{"compound": "Mg2Ag5Cd", "space_group": "C2/m", "method": "r²SCAN+rVV10", "magnetic moment per formula unit [μB]": 0.00}
{"compound": "monoclinic Gd4N2Se2S", "space_group": "C2/m", "method": "r²SCAN+rVV10", "magnetic moment per formula unit [μB]": 0.00}
{"compound": "orthorhombic Cu2SnSiO6", "space_group": "Pmm2", "method": "N12", "remark": "not the ground state", "magnetic moment per formula unit [μB]": 2.0}
{"compound": "Nb5Ge4", "space_group": "P63/mcm", "method": "r²SCAN", "magnetic moment per formula unit [μB]": 0.00}
{"compound": "Fe2PtNiB2", "space_group": "Fmm2", "method": "GGA-PBE", "remark": "another spin order may be lower", "magnetic moment per formula unit [μB]": 4.37}
{"compound": "rhombohedral FePd", "space_group": "R-3m", "method": "GGA-PBEsol", "magnetic moment per formula unit [μB]": 3.20}
{"compound": "hexagonal MnP2", "space_group": "P6/mmm", "method": "GGA-PBEsol", "remark": "not the ground state", "magnetic moment per formula unit [μB]": 0.00}
{"compound": "rhombohedral Mg2Sc2Te5", "space_group": "R3m", "method": "r²SCAN+rVV10", "magnetic moment per formula unit [μB]": 0.00}
{"compound": "monoclinic Sc4BI5", "space_group": "C2/m", "method": "r²SCAN+rVV10", "magnetic moment per formula unit [μB]": 0.31}
{"compound": "Li3Ba3CuZnGe2SiS12", "space_group": "P1", "method": "r²SCAN", "magnetic moment per formula unit [μB]": 0.00}
{"compound": "orthorhombic LaMg5Ir2", "space_group": "Immm", "method": "r²SCAN", "magnetic moment per formula unit [μB]": 0.00}
{"compound": "chalcopyrite CdGeP2", "space_group": "I-42d", "method": "HSE", "magnetic moment per formula unit [μB]": 0.00}
{"compound": "Sr2Cu2ThS5", "space_group": "C2/m", "method": "r²SCAN", "magnetic moment per formula unit [μB]": 0.00}
{"compound": "Hf3VS2Se6", "space_group": "Cm", "method": "HISS", "remark": "another spin order may be lower", "magnetic moment per formula unit [μB]": 1.77}
{"compound": "hexagonal Tb3HO4", "space_group": "P-6m2", "method": "GGA-PBEsol", "remark": "4f moments left out", "magnetic moment per formula unit [μB]": 0.00}
{"compound": "cubic KNaF2", "space_group": "Fd-3m", "method": "r²SCAN", "magnetic moment per formula unit [μB]": 0.00}
{"compound": "orthorhombic NaLuMg(CN2)F4", "space_group": "Pnma", "method": "r²SCAN", "magnetic moment per formula unit [μB]": 0.00}
{"compound": "ThCr2Si2-type SrCo2P2", "method": "r²SCAN", "remark": "the magnetic order is undecided", "magnetic moment per formula unit [μB]": 1.11}
{"compound": "tetragonal SnF4", "space_group": "I4/mmm", "method": "r²SCAN+rVV10", "magnetic moment per formula unit [μB]": 0.00}
{"compound": "triclinic Pt12AlSn8Sb3Te12", "space_group": "P1", "method": "r²SCAN+rVV10", "magnetic moment per formula unit [μB]": 0.00}
{"compound": "Fe2CoNi2", "space_group": "Cm", "method": "RPBE", "remark": "another spin order may be lower", "magnetic moment per formula unit [μB]": 8.23}
{"compound": "rhombohedral PbBi3Fe3TiO12", "space_group": "R3", "method": "r²SCAN", "remark": "another spin order may be lower", "magnetic moment per formula unit [μB]": 15.0}
{"compound": "trigonal V2SeTe3", "space_group": "P-3m1", "method": "GGA-PBE", "remark": "another spin order may be lower", "magnetic moment per formula unit [μB]": 1.76}
{"compound": "monoclinic CdFe15TiGe7O32", "space_group": "Cm", "method": "HSE", "remark": "the magnetic order is undecided", "magnetic moment per formula unit [μB]": 4.00}